{"compound": "SrSbS2I", "space_group": "P21/m", "method": "r²SCAN+rVV10", "E_f [eV atom⁻¹]": -1.23}
{"compound": "Br₂Cl₃RbTl₄", "space_group": "Immm, No. 71", "method": "r²SCAN+rVV10", "E_f [eV atom⁻¹]": -1.29}
{"compound": "CaF₂O₈P₂V₂", "space_group": "C2, No. 5", "method": "r²SCAN+U", "E_f [eV atom⁻¹]": -2.89}
{"compound": "ordered TiTa₀.₅Nb₀.₅", "space_group": "P4/mmm, No. 123", "method": "r2SCAN meta-GGA", "E_f [eV atom⁻¹]": 0.10}
{"compound": "calcium nickel germanide (CaNiGe₂)", "space_group": "Immm, No. 71", "method": "r2SCAN meta-GGA", "E_f [eV atom⁻¹]": -0.53}
{"compound": "Pt-Au-In compound PtAu₂In", "space_group": "P4/mmm, No. 123", "method": "r2SCAN meta-GGA", "E_f [eV atom⁻¹]": -0.23}
{"compound": "ZrSeF2", "space_group": "P2/m", "method": "r²SCAN+rVV10", "E_f [eV atom⁻¹]": -3.07}
{"compound": "Hg2CdSTe2", "space_group": "Cm", "method": "PET-MAD-S 1.6 (machine-learned potential)", "E_f [eV atom⁻¹]": -0.34}
{"compound": "ordered TiSnTe₁.₅S₀.₅Se₂", "space_group": "P1, No. 1", "method": "optB86b-vdW", "remark": "doubtful: it includes the strain energy of another functional's geometry", "E_f [eV atom⁻¹]": -0.44}
{"compound": "ordered La₂Ti₀.₅Zr₀.₅O₅", "space_group": "Amm2, No. 38", "method": "r2SCAN meta-GGA", "E_f [eV atom⁻¹]": -3.64}
{"compound": "Ca-La-Ni compound CaLa₁₂Ni₆", "space_group": "Im-3, No. 204", "method": "r2SCAN meta-GGA", "E_f [eV atom⁻¹]": -0.18}
{"compound": "hexagonal strontium nickelate", "space_group": "P6₃/mmc, No. 194", "method": "DFT-LDA", "remark": "doubtful: it includes the strain energy of another functional's geometry", "E_f [eV atom⁻¹]": -2.05}
{"compound": "gallium titanium nitride (GaTiN)", "space_group": "P3m1, No. 156", "method": "r2SCAN meta-GGA", "E_f [eV atom⁻¹]": -0.77}
{"compound": "perovskite potassium cobalt fluoride", "method": "rev-vdW-DF2", "E_f [eV atom⁻¹]": -2.30}
{"compound": "Mn5Ga", "space_group": "Cmmm", "method": "GGA-PBEsol", "E_f [eV atom⁻¹]": -0.07}
{"compound": "La-Y compound LaY₇", "space_group": "Fm-3m, No. 225", "method": "r2SCAN meta-GGA", "E_f [eV atom⁻¹]": 0.07}
{"compound": "MgIr6Si4", "space_group": "P-6m2", "method": "r2SCAN meta-GGA", "E_f [eV atom⁻¹]": -0.69}
{"compound": "magnesium iron antimonide (Mg₁₄FeSb)", "space_group": "P-6m2, No. 187", "method": "r2SCAN meta-GGA", "E_f [eV atom⁻¹]": 0.04}
{"compound": "CsNpSe3", "space_group": "Pm-3m", "method": "r²SCAN+rVV10", "E_f [eV atom⁻¹]": -1.41}
{"compound": "titanium gallium nitride (Ti₇GaN₂)", "space_group": "Fm-3m, No. 225", "method": "r2SCAN meta-GGA", "E_f [eV atom⁻¹]": -0.95}
{"compound": "strontium silver tin sulfide (SrAg₂SnS₄)", "space_group": "I222, No. 23", "method": "r2SCAN meta-GGA", "E_f [eV atom⁻¹]": -0.87}
{"compound": "zirconium nitride (Zr₃N₂)", "space_group": "R-3c, No. 167", "method": "MACE-MPA-0 (machine-learned potential)", "E_f [eV atom⁻¹]": -1.46}
{"compound": "LiAlMo2O8", "space_group": "P-1", "method": "r2SCAN meta-GGA", "E_f [eV atom⁻¹]": -2.42}
{"compound": "C₃₀H₃₀Cl₁₀N₆Pu", "space_group": "P-1, No. 2", "method": "r²SCAN+rVV10", "E_f [eV atom⁻¹]": -0.29}
{"compound": "mitrofanovite Pt3Te4", "space_group": "R-3m", "method": "rev-vdW-DF2", "E_f [eV atom⁻¹]": -0.21}
{"compound": "barium tin sulfide (BaSn₃S₆)", "space_group": "P2₁/m, No. 11", "method": "r²SCAN+rVV10", "E_f [eV atom⁻¹]": -0.88}
{"compound": "copper niobium selenide (CuNb₄Se₈)", "space_group": "C2/m, No. 12", "method": "r²SCAN+rVV10", "E_f [eV atom⁻¹]": -0.93}
{"compound": "manganese indium chloride (MnIn₂Cl₄)", "space_group": "Pbam, No. 55", "method": "r²SCAN+U+rVV10", "E_f [eV atom⁻¹]": -1.25}
{"compound": "cobalt nickel silicide (CoNi₃Si₈)", "space_group": "Cmmm, No. 65", "method": "r2SCAN meta-GGA", "E_f [eV atom⁻¹]": -0.40}
{"compound": "Y-Ru compound YRu", "space_group": "Pm-3m, No. 221", "method": "r2SCAN meta-GGA", "E_f [eV atom⁻¹]": -0.29}
{"compound": "cobalt aluminum oxide (CoAl₃O₆)", "space_group": "R3, No. 146", "method": "HSE06 hybrid DFT", "E_f [eV atom⁻¹]": -2.68}
{"compound": "molybdenum(VI) oxide", "space_group": "P4/nmm, No. 129", "experimental value": "MoO3 (orthorhombic, Pnma): formation enthalpy -745 kJ/mol, or -1.93 eV/atom (298 K)", "method": "GGA-PBEsol", "E_f [eV atom⁻¹]": -2.01}